A (131)-oriented surface of orthorhombic NaHgIn4 in Cmmm was studied in r2SCAN, where its γ_surf equals 0.35 J m-2.

A (001)-oriented surface of tetragonal BaPd2O3 in I41/amd (terminated by half a layer of Pd over BaO3) was studied in r2SCAN, where its γ_surf equals 1.53 J m-2.

Within r2SCAN, a (201)-oriented surface of orthorhombic Sc2HfS4 in Cmmm is found to have a γ_surf of 0.57 J m-2.

Within r2SCAN+U+rVV10, a (112)-oriented surface of tetragonal Rb3Mn2Cl7 in I4/mmm (terminated by Rb over Cl and 2 Cl) is found to have a γ_surf of 0.38 J m-2.

Within r2SCAN, a (101)-oriented surface of tetragonal BaCo2Ge2 in I4/mmm (terminated by half a layer of Ba over Co) is found to have a γ_surf of 1.11 J m-2.

A (010)-oriented surface of monoclinic Sr2Au3Ag in Cm (film thickness 7.1 Å) was studied in HSE06 (remark: doubtful: it includes the strain energy of another functional's geometry), where its γ_surf equals 0.74 J m-2.

Within r2SCAN, a (110)-oriented surface of cubic Rh2Th2O7 in Fd-3m (remark: may be polar) is found to have a γ_surf of 1.17 J m-2.

Within r2SCAN, a (11-21)-oriented surface of hexagonal YThCu6Be4 in P6/mmm is found to have a γ_surf of 1.82 J m-2.

A (0001)-oriented surface of rhombohedral U2ScNi9 in R3m was studied in r2SCAN, where its γ_surf equals 2.01 J m-2.

A (101)-oriented surface of tetragonal Ni2Pt9CuZn3Al in P4/mmm was studied in r2SCAN, where its γ_surf equals 1.59 J m-2.

A (0001)-oriented surface of trigonal TiTaAuN in P-3m1 was studied in r2SCAN, where its γ_surf equals 1.05 J m-2.

Within r2SCAN+U, a (111)-oriented surface of alpha-cobalt(II) metavanadate is found to have a γ_surf of 0.72 J m-2.

Within r2SCAN+rVV10, a (01-12)-oriented surface of rhombohedral manganese selenophosphate (MnPSe3) in R-3 (terminated by P over 2 Se) is found to have a γ_surf of 0.48 J m-2.

Within r2SCAN, a (211)-oriented surface of cubic Sc4C3 in I-43d (remark: may be polar) is found to have a γ_surf of 1.96 J m-2.

Within r2SCAN, the (011) surface of Nb36CrSi23 in Pmm2 is found to have a γ_surf of 2.20 J m-2.

A (0001)-oriented surface of trigonal Ge3Te2Se in P3m1 was studied in r2SCAN+rVV10 (remark: may be polar), where its γ_surf equals 0.38 J m-2.

The (0001) surface of BaZnSn in P63/mmc (ending in half a plane of Ba over ZnSn) was studied in r2SCAN, where its γ_surf equals 0.75 J m-2.

Within PBEsol, a (116)-oriented surface of tetragonal TiVTc4 in P4/mmm is found to have a γ_surf of 3.21 J m-2.

Within SevenNet-l3i5 (machine-learned potential), a (001)-oriented surface of orthorhombic NbNiAs in Pnma (film thickness 14.4 Å) is found to have a γ_surf of 1.40 J m-2.

Within r2SCAN+rVV10, a (010)-oriented surface of orthorhombic NaPrSnSe3 in Imm2 is found to have a γ_surf of 0.45 J m-2.

Within r2SCAN+rVV10, a (100)-oriented surface of β-sodium metagallate is found to have a γ_surf of 1.19 J m-2.

A (105)-oriented surface of tetragonal Ba2MnZn2Sb2O2 in I4/mmm was studied in r2SCAN, where its γ_surf equals 0.44 J m-2.

A (100)-oriented surface of monoclinic BaY4Si5O17 in P21/m (terminated by 2 O over Y2O7) was studied in r2SCAN, where its γ_surf equals 1.22 J m-2.

The (221) surface of Ni2Pd4Cu3In3 in P-1 (no spin) was studied in r2SCAN, where its γ_surf equals 1.28 J m-2.

Within r2SCAN, a (001)-oriented surface of orthorhombic TiIrGe in Pnma (film thickness 3.7 Å) is found to have a γ_surf of 1.83 J m-2.

The (130) surface of Y3GaS in Cmcm (ending in YGa over 2 Y) was studied in r2SCAN+rVV10, where its γ_surf equals 1.07 J m-2.

Within r2SCAN, the (10-10) surface of Sr6RhSb2 in P-62m (15.0 Å film) is found to have a γ_surf of 0.41 J m-2.

Within r2SCAN+U, the (001) surface of WO3 in I-42d is found to have a γ_surf of 0.70 J m-2.

A (01-12)-oriented surface of trigonal Ba3FeTa2O9 in P-3m1 was studied in r2SCAN, where its γ_surf equals 0.99 J m-2.

A (110)-oriented surface of monoclinic Ti2GeO6 in C2/c (film thickness 7.7 Å) was studied in SG4 (remark: doubtful: it includes the strain energy of another functional's geometry), where its γ_surf equals 0.21 J m-2.

A (120)-oriented surface of orthorhombic trilithium vanadate (Li3VO4) in Pmn21 was studied in r2SCAN, where its γ_surf equals 0.56 J m-2.

Within r2SCAN, a (111)-oriented surface of cubic Mn2CuGa in Fm-3m (remark: perhaps lowered by a distortion) is found to have a γ_surf of 1.59 J m-2.